First-principles data

## Sr3GaN3 (P63/m), gallium on the strontium site (GaSr)
HSE results
remark: further charges may be stable
transition level above valence band (+1/0): 1.41 eV
transition level below conduction band (+1/0): 0.02 eV

## Na2CdSn (P63/mmc), hole-type charge carriers
HSE06+SOC results
Seebeck coefficient at 900 K (doping 1e+18 per cm³): 4 μV/K
Seebeck coefficient at 900 K (doping 1e+19 per cm³): 7 μV/K
Seebeck coefficient at 900 K (doping 1e+20 per cm³): 34 μV/K
Seebeck coefficient at 900 K (doping 1e+21 per cm³): 73 μV/K